Computed values

rhombohedral CoNiSi₄ (R3̄m) was studied in r²SCAN, where its electron phonon coupling lambda equals 0.22, its three lowest branches share of lambda equals 30 %, its superconducting temperature equals 0.00 K, its superconducting temperature anisotropic equals 0.00 K, its Sommerfeld coefficient with phonon enhancement equals 2.9 mJ/(K² mol of formula units) and its states of both spins at Fermi level equals 0.17 per eV per atom.

rhombohedral CaHfSb₂ (R3̄m) was studied in r²SCAN+rVV10, where its interband ε2 (3 eV) equals 9.7 and its interband ε2 (5 eV) equals 9.9.